At the PBE level, NiCoSe2 (#164) shows a volume of the conventional unit cell of 60.36 Å³ and a number of atoms in the cell of 4.
According to r2SCAN, WTiN (#31) has a unit cell volume (Z = 2) of 72.00 Å³ and a volume per atom of 12.00 Å³.
At the SevenNet-l3i5 (machine-learned potential) level, TaAsP (P2/m) shows a unit cell volume of 206.6 Å³ and a number of atoms in the cell of 12.
At the r2SCAN level, BaLaCuTiO6 (P4/mmm) shows a unit cell volume (Z = 2) of 244.4 Å³ and a volume per atom of 12.22 Å³.
According to PBEsol, MnFeNi2 (I-4m2) (remark: not the ground state) has a cell volume of 89.51 Å³, a number of formula units Z of 2 and a volume per atom of 11.19 Å³.
At the r2SCAN level, Rh2S (#225) shows a cell volume of 172.2 Å³, a number of atoms in the cell of 12 and a volume per atom of 14.35 Å³.
At the r2SCAN level, ScHfPt4Ga2 (#187) shows a unit cell volume (Z = 1) of 136.3 Å³.
At the AM05 level, NbSiC2 (#160) shows a cell volume V (hexagonal axes) of 145.2 Å³ and a number of formula units Z of 3.
At the r2SCAN+U level, PtTiF4 (Pmma) shows a volume of the conventional unit cell (12 atoms) of 200.3 Å³ and a volume per atom of 16.69 Å³.
According to r2SCAN, Ba3Ag2P4 (#12) has a volume of the conventional unit cell (18 atoms) of 455.0 Å³.
At the r2SCAN level, ZrPtBe (Pnma) shows a cell volume of 181.3 Å³ and a number of formula units Z of 4.
At the rev-vdW-DF2 level, CaGeBi (#63) shows a cell volume (12 atoms) of 326.2 Å³.
At the PBEsol level, RbCsPtC2 (#156) shows a cell volume (5 atoms) of 134.4 Å³.
According to r2SCAN, MgCa2F6 (#162) has a volume of the unit cell (9 atoms) of 120.6 Å³.
According to PBEsol, Ti6NiZn (#200) has a conventional cell volume of 119.7 Å³ and a number of atoms in the cell of 8.
According to r2SCAN+rVV10, YAg2BiSe4 (#74) has a unit cell volume (Z = 4) of 774.7 Å³.